DFT results

crystal & symmetry & system & method & theoretical band gap [eV] \\
\hline
BaSiB2O6 & P1 & start: r²SCAN & GW (G0W0@r²SCAN) & 8.84 \\